Simulation summary

Q: What does r2SCAN+rVV10 give for Ca₂SbTe₄Tl [C2/c]?
A: The unit cell volume is 1050 Å³ and the number of formula units Z is 4.

Q: What does SevenNet-l3i5 (machine-learned potential) give for NbO₆Pb₂Y [Fm3̄m]?
A: The unit cell volume (40 atoms) is 607.7 Å³.

Task: estimate the PBEsol result for CoFe₃Mn [Cm].
Answer: unit cell volume (10 atoms) 108.2 Å³

Task: estimate the HISS result for AlOTi₂ [P6₃/mmc].
Answer: unit cell volume (Z = 2) 100.0 Å³

Q: What does r2SCAN give for In₂RuZr₆ [P6̄2m]?
A: The unit cell volume (Z = 1) is 197.5 Å³.

Task: estimate the PET-MAD-S 1.6+D3(BJ) (machine-learned potential) result for N₈Si₃Sn₃ [C2].
Answer: unit cell volume 335.4 Å³ and number of formula units Z 2

Q: What does r2SCAN give for YbYAs [I4/mmm]?
A: The unit cell volume (Z = 4) is 308.8 Å³.

Q: What does PBEsol give for HfN₂W [P3m1]?
A: The unit cell volume is 51.67 Å³ and the number of formula units Z is 1.